HfCuP<sub>2</sub> (space group P4/nmm); r²SCAN; unit cell volume 118.2 Å³; number of formula units Z 2
Hg<sub>2</sub>Cd<sub>9</sub> (space group P-6m2); r2SCAN+rVV10; unit cell volume (11 atoms) 241.8 Å³
Pb3O4 (space group Pbam); PBEsol; unit cell volume 231.7 Å³; number of formula units Z 2
α-samarium (space group R-3m); r²SCAN; unit cell volume (hexagonal axes) 310.1 Å³; number of atoms in the cell 9; volume per atom 34.46 Å³